With DFT-r2SCAN, we obtain for Cu₂Zn [Cmmm, orthorhombic] an E_hull of 4 meV/atom, a cohesive energy per atom of 3.17 eV/atom, an electronic DOS g(EF) of 0.26 per eV per atom, an unenhanced Sommerfeld coefficient γ of 1.83 mJ/(mol K²) and a D_calc of 8.81 g/cm3. Calculations on HfMnAs [P21/m] with DFT-r2SCAN yield an E_hull of 13 meV/atom, a cohesive energy per atom of 4.91 eV/atom, an electronic DOS g(EF) of 0.46 per eV per atom, an unenhanced Sommerfeld coefficient γ of 3.24 mJ/(mol K²), a D_calc of 10.68 g/cm3 and a formation enthalpy with spin-orbit coupling of -0.755 eV/atom.